Compound & Space group & Method & Remark & Result \\
\hline
monoclinic Ag₂SbAlTe₄ & C2 & GGA-PBEsol & doubtful: it relaxed to a cell whose proportions differ from the given one's by over 8% & volume of the conventional unit cell (16 atoms) 526.0 Å³; volume per atom 32.87 Å³ \\
VGa2 & P6222 & GGA-PBEsol & - & unit-cell volume (9 atoms) 131.2 Å³ \\
orthorhombic CoGe₂ & Pnnm & HSE & - & cell volume (6 atoms) 88.61 Å³; volume per atom 14.77 Å³ \\
orthorhombic LaYAl₂ & Amm2 & LAK & - & volume of the conventional unit cell 228.4 Å³; number of atoms in the cell 8 \\
orthorhombic NiPt₃ & Pmmm & r²SCAN & - & conventional cell volume 57.40 Å³; number of formula units Z 1 \\
cubic LiGaC & F-43m & r²SCAN & - & unit cell volume 121.2 Å³; number of atoms in the cell 12 \\
rhombohedral Al₄HfZrC₅ & R3m & GGA-PBEsol & - & cell volume V (hexagonal axes) 389.2 Å³; number of atoms in the cell 33 \\
monoclinic In₃AlSb₄ & Pm & optB88-vdW & - & unit-cell volume 281.3 Å³; number of formula units Z 1 \\
tetragonal ZnGa₂S₄ & P-42m & r²SCAN & - & unit cell volume (Z = 1) 145.1 Å³ \\
tetragonal Ni₃In & I4/mmm & HSE & - & unit cell volume (Z = 2) 101.1 Å³; volume per atom 12.63 Å³ \\
tetragonal LiIn₄F₅ & I4/m & SevenNet-0+D3(BJ) (machine-learned potential) & - & unit cell volume (20 atoms) 328.0 Å³; volume per atom 16.40 Å³ \\
orthorhombic CsRb₃Cd₂Sn₂Te₈ & P222 & PET-MAD-S 1.6+D3(BJ) (machine-learned potential) & - & unit cell volume 585.5 Å³; number of formula units Z 1 \\